formula; symmetry; case; method; remark; average electron effective mass [m_0]
Ba2MnB2O6; C2/m; spins ferromagnetic; vdW-DF-cx; -; 3.58
Ti2SnO6; P-31m; -; HSE06 with spin-orbit coupling where it matters, over all directions; -; 0.83
monoclinic ordered Sc0.6Ga0.4N; C2/m, no. 12; -; r²SCAN; -; 0.44
CeRu4P12; Im-3; -; r²SCAN; -; 3.70
monoclinic SnHfSi2O7; C2, no. 5; -; optB88-vdW; -; 1.15
trigonal InCrMo2O8; P-3m1, no. 164; -; r²SCAN+U; -; 2.10
VNbO5; P4/nmm; -; r²SCAN+rVV10; doubtful; 1.56
trigonal SrInSnH; P3m1, no. 156; -; r²SCAN; -; 0.20
cubic Rb2KAsBr6; Fm-3m, no. 225; -; r²SCAN+rVV10; -; 0.57
monoclinic C13H16O2; P21, no. 4; -; r²SCAN+rVV10; -; 12.00
monoclinic Al4InGaP4As2; Cm, no. 8; +3% uniaxial strain along [001]; r²SCAN; -; 0.35
ZnAlPO; Pca21; -; r²SCAN; -; 0.26
monoclinic ordered Na0.5Li0.5PrTe2; P2/m, no. 10; -; r²SCAN+rVV10; -; 0.43
rhombohedral MgHfO3 (magnesium hafnate); R-3, no. 148; -; r²SCAN+D3(BJ); -; 2.14
Ag2SiS3; Cmc21; -; PBEsol+D3; -; 0.20
monoclinic W2SnS3Se3; Cm, no. 8; -; r²SCAN+D3(BJ); doubtful; 0.51
cubic Sc2CdS4; Fd-3m, no. 227; -; PBEsol; -; 0.24
orthorhombic C11H10N4O; Aea2, no. 41; -; r²SCAN+rVV10; -; 4.00
monoclinic CsLiHfSe3; P21/m, no. 11; -; r²SCAN+rVV10; -; 0.76
Ga4AlP5; I-4m2; -; optB88-vdW; -; 0.13
orthorhombic LaMgB3O7; Cmme, no. 67; -; r²SCAN; -; 3.10
monoclinic ordered Ba0.5Sr0.5BiO3; P21, no. 4; -; r²SCAN; -; 0.41
monoclinic Ba2SnS3; C2/c, no. 15; -; AK13; -; 1.20
monoclinic Ba4PI5; C2/m, no. 12; -; EV93; doubtful; 0.62